| Compound | Method | Remark | Result | expt. |
|---|---|---|---|---|
| TcP$_3$(100)/ScTaO$_4$(010) heterojunction | r2SCAN+rVV10 with HSE06 band edges | - | valence band offset E$_v$(TcP$_3$) − E$_v$(ScTaO$_4$) 2.76 eV; conduction band offset E$_c$(TcP$_3$) − E$_c$(ScTaO$_4$) -2.08 eV | - |
| Pnma LaYO3(100) on Fm-3m Ba2MgWO6(110) | r2SCAN+rVV10 with HSE06 band edges | - | valence band offset E$_v$(LaYO$_3$) − E$_v$(Ba$_2$MgWO$_6$) 0.548 eV; conduction band offset E$_c$(LaYO$_3$) − E$_c$(Ba$_2$MgWO$_6$) 2.62 eV | - |
| SiGe(110)/Ga$_2$AsP(112) [zincblende (110)] heterojunction, lattice match 2 | r2SCAN+rVV10 with dielectric-dependent hybrid r2SCAN band edges | not checked against measurements | valence band offset E$_v$(SiGe) − E$_v$(Ga$_2$AsP) 0.55 eV; conduction band offset E$_c$(SiGe) − E$_c$(Ga$_2$AsP) -0.28 eV | - |
| Ge(110)/CuBr(110) heterojunction | r2SCAN+rVV10 with HSE06 band edges | not checked against measurements | valence band offset E$_v$(Ge) − E$_v$(CuBr) 1.21 eV; conduction band offset E$_c$(Ge) − E$_c$(CuBr) -0.31 eV | the interface of Ge with CuBr: valence band offset = 0.7 eV (Ge's edge is the higher, photoemission), conduction band offset = 1.6 eV (CuBr's edge is the higher, photoemission) |
| BaTiF$_6$(10$\bar{1}$0)/hexagonal CdSe(11$\bar{2}$0) heterojunction | r2SCAN+rVV10 with HSE06 band edges | - | valence band offset E$_v$(BaTiF$_6$) − E$_v$(CdSe) -4.80 eV; conduction band offset E$_c$(BaTiF$_6$) − E$_c$(CdSe) 0.38 eV | - |
| rhombohedral Ga$_2$O$_3$(01$\bar{1}$2)/ZnO(10$\bar{1}$0) heterojunction | r2SCAN+rVV10 with HSE06 band edges | - | valence band offset E$_v$(Ga$_2$O$_3$) − E$_v$(ZnO) -1.13 eV; conduction band offset E$_c$(Ga$_2$O$_3$) − E$_c$(ZnO) 0.98 eV | - |
| B$_6$O(01$\bar{1}$2)/TiO$_2$(112) (I4$_1$/amd) heterojunction | r2SCAN+rVV10 with HSE06 band edges | - | valence band offset E$_v$(B$_6$O) − E$_v$(TiO$_2$) 2.99 eV; conduction band offset E$_c$(B$_6$O) − E$_c$(TiO$_2$) 2.20 eV | - |
| TeO$_2$(101)/RbNdSe$_2$(10$\bar{1}$4) heterojunction | r2SCAN+rVV10 with HSE06 band edges | 4f levels left out | valence band offset E$_v$(TeO$_2$) − E$_v$(RbNdSe$_2$) -1.85 eV; conduction band offset E$_c$(TeO$_2$) − E$_c$(RbNdSe$_2$) -0.236 eV | - |